First-principles data

* AlFeLa2O6 (R-3): DFT (r2SCAN) unit cell volume (hexagonal axes) 346.5 Å³, number of atoms in the cell 30
* PtFe2Mn (I-4m2): DFT (PBEsol) (remark: not the ground state) volume of the conventional unit cell (8 atoms) 92.50 Å³
* Cs5BiMo4O16 (C2/c): DFT (r2SCAN) unit cell volume (Z = 4) 2103 Å³, volume per atom 20.22 Å³
* fcc Cu: WC cell volume (4 atoms) 44.91 Å³
* Lu2SiS (R-3m): DFT (r2SCAN) cell volume (hexagonal axes, 12 atoms) 257.9 Å³
* zinc-blende GaAs (F-43m): SevenNet-0 (machine-learned potential) unit-cell volume 190.2 Å³, number of formula units Z 4, volume per atom 23.78 Å³
* MgBr2O4 (P21/c): DFT (r2SCAN) volume of the conventional unit cell 234.5 Å³, number of atoms in the cell 14
* TiVSiC3 (P3m1): PET-OMAD-S (machine-learned potential) volume of the conventional unit cell (6 atoms) 69.03 Å³, volume per atom 11.50 Å³
* rock-salt PbTe (Fm-3m): PET-OMat-S (machine-learned potential) volume of the conventional unit cell (8 atoms) 283.9 Å³, volume per atom 35.49 Å³
* TaGaO4 (P1): SevenNet-l3i5 (machine-learned potential) conventional cell volume 267.1 Å³, number of atoms in the cell 24
* Mg4Sc5 (I4/mmm): DFT (r2SCAN) unit cell volume 430.6 Å³, number of formula units Z 2
* AgCsBr3 (I4/mmm): r2SCAN+rVV10 unit cell volume 622.6 Å³, number of atoms in the cell 20
* GaCuS2 (Cc): DFT (PBEsol) (remark: doubtful: it relaxed to a cell whose proportions differ from the given one's by over 8%) unit cell volume 292.6 Å³, number of atoms in the cell 16
* SnAg2Au (Fm-3m): DFT (PBE) conventional cell volume 314.5 Å³, number of atoms in the cell 16
* Cs3Fe2Cl9 (P-3m1): r2SCAN+U+rVV10 conventional cell volume 384.9 Å³, number of atoms in the cell 14
* ZnSiO3 ilmenite: DFT (PBE) cell volume (hexagonal axes) 281.3 Å³, number of formula units Z 6
* MoW5Ta6 (Immm): DFT (r2SCAN) cell volume V (Z = 2) 402.2 Å³
* CuMnCl3 (C2/m): r2SCAN+U+rVV10 volume of the unit cell 417.6 Å³, number of atoms in the cell 20
* BaCuO2 (Cmmm): DFT (r2SCAN) volume of the unit cell (16 atoms) 244.6 Å³
* AuK3S (Pm-3m): DFT (r2SCAN) volume of the conventional unit cell (5 atoms) 212.5 Å³, volume per atom 42.51 Å³
* Ca4Al2TaNbO12 (I4/mmm): r2SCAN+rVV10 unit-cell volume 458.3 Å³, number of formula units Z 2
* MoTaN2 (P-6m2): DFT-LDA volume of the conventional unit cell 40.43 Å³, number of atoms in the cell 4, volume per atom 10.11 Å³
* In3Al4P4Bi3 (R3m): HSE12 unit-cell volume (hexagonal axes) 1156 Å³, number of atoms in the cell 42
* CoRh (P-3m1): DFT (r2SCAN) cell volume V 75.12 Å³, number of formula units Z 3
* η-Sn4Au (Ccce): DFT (PBE) cell volume V 527.0 Å³, number of atoms in the cell 20, volume per atom 26.35 Å³
* Bi2Mg2Ba (P-3m1): r2SCAN+D3(BJ) cell volume V (Z = 1) 168.6 Å³, volume per atom 33.71 Å³
* FrLi2As (Pmmn): DFT (PBEsol) cell volume 213.4 Å³, number of formula units Z 2
* ZrLiAsO5 (C2/c): DFT (PBEsol) cell volume 428.5 Å³, number of atoms in the cell 32, volume per atom 13.39 Å³
* Ca11C2N10 (P42/mnm): DFT (r2SCAN) volume of the conventional unit cell 750.3 Å³, number of atoms in the cell 46
* K2PdO6H6 (R-3): r2SCAN+rVV10 unit cell volume (hexagonal axes, Z = 3) 435.1 Å³, volume per atom 9.670 Å³
* Y5RhPd4 (P4/mmm): DFT (r2SCAN) unit cell volume 211.2 Å³, number of formula units Z 1
* Ru4Ti4Cu6LaO24 (Pmm2): DFT (r2SCAN) cell volume (Z = 1) 405.2 Å³